First-principles data

* TiMo3S6Se2 in Pmm2, no. 25, neutral Mo_Ti defect, 48 atoms/cell: HSE06+D3(BJ) density of states within about 0.4 eV of the Fermi level 0.156 states/eV per atom
* Cs2PbF6 in P-3m1, (10-10) surface, 11.1 Å film: HSE06 surface electron affinity 2.81 eV